Calculated properties

AlAgY$_3$ (space group Cmcm, #63) was studied in r2SCAN meta-GGA, where its magnetic moment per atom equals 0.00 μ_B/atom.
GaNiPt$_2$ (space group I4/mmm, #139) was studied in HSE06 hybrid DFT, where its magnetic moment per atom equals 0.37 μ_B/atom.